Computed values

rock-salt ZnO, at 6 GPa | DFT-PBEsol | me* 0.19 m₀ [lab value: ZnO (phase not stated) at ambient pressure: electron mass = 0.27 m_e (4 K)]
rock-salt BaSe (Fm-3m), -1.5% strain along the [110] axis, no transverse cell relaxation | PBEsol+SOC (remark: doubtful) | me* 0.37 m₀
MoSeTe (R3m) | PBE+D3(BJ) | me* 0.49 m₀
NaBiS2 (R-3m), -1.6% biaxial strain in the (0001) plane | r²SCAN+D3(BJ) | me* 0.27 m₀
ZnSiO3 (R-3c) | DFT (r2SCAN) | me* 0.36 m₀
sphalerite (ZnS), at 1.5 GPa | DFT (r2SCAN) | me* 0.20 m₀ [lab value: ZnS (cubic, F-43m) at ambient pressure: electron mass = 0.34 m_e]
alpha-ZrNBr | r²SCAN+D4 | me* 0.53 m₀
sellaite (MgF2), at 4 GPa | GLLB-SC | me* 0.60 m₀